Calculated properties

Crystal & Space group & Method & Result \\
\hline
CuSiO & C2 & r²SCAN & density 4.30 g/cm³; energy above competing phases 87 meV/atom; cohesive energy 5.26 eV/atom; states at Fermi level 0.14 per eV per atom \\
Pd2O(SO4) & P-1 & r2SCAN+rVV10 & density 5.58 g/cm³; energy above competing phases 231 meV/atom; cohesive energy 4.02 eV/atom; states at Fermi level 0.40 per eV per atom \\
Cu16FeGa15Se24S8 & P1 & r²SCAN & density 5.29 g/cm³; energy above competing phases 8 meV/atom; cohesive energy 3.62 eV/atom; states at Fermi level 0.00 per eV per atom \\
V2InC & P63/mmc & GGA-PBEsol & density 7.32 g/cm³; energy above competing phases -24 meV/atom; states at Fermi level 0.60 per eV per atom \\